Simulation summary

r²SCAN+rVV10 gives C12H12BrP (space group C2/m, no. 12) a m*_DOS (electrons) of 3.0 mₑ, a NC (300 K) of 1.3e+20 cm^-3, an energy offset of the second conduction band from the first of 0.01 eV, a hole effective mass mh* of 2.5 mₑ, a hole density-of-states effective mass of 6.9 mₑ and an effective valence band density of states (300 K) of 4.5e+20 cm^-3.
r²SCAN+rVV10 predicts that Na2InPuBr8 (space group P2/m) has a m*_DOS (electrons) of 13 mₑ, a NC (300 K) of 1.2e+21 cm^-3, a splitting between the lowest CB and the next like-spin CB of 0.19 eV, a hole density-of-states effective mass of 20 mₑ, an effective valence band density of states (300 K) of 2.2e+21 cm^-3 and a separation of the two highest valence bands in the VBM spin channel of 0.09 eV.
r²SCAN+rVV10 gives As1 P1 Se3 (space group Ima2, no. 46) a m*_DOS (electrons) of 2.4 mₑ, a NC (300 K) of 9.4e+19 cm^-3, an energy offset of the second conduction band from the first of 0.28 eV, a hole effective mass mh* of 1.5 mₑ, a hole density-of-states effective mass of 4.2 mₑ and an effective valence band density of states (300 K) of 2.1e+20 cm^-3.
r²SCAN+rVV10 predicts that Rb3Al2P3 (space group P21/m) has a m*_DOS (electrons) of 0.70 mₑ, a NC (300 K) of 1.5e+19 cm^-3, an energy offset of the second conduction band from the first of 0.32 eV, a hole effective mass mh* of 1.6 mₑ, a hole density-of-states effective mass of 2.9 mₑ and an effective valence band density of states (300 K) of 1.2e+20 cm^-3.